compound & space group & functional & E$_{form}$ [eV atom⁻¹] \\
\hline
Ba$_{3}$PN & No. 194 & r²SCAN+rVV10 & -1.0 \\
Mg5Zr4 & I4/mmm & r2SCAN & 0.0 \\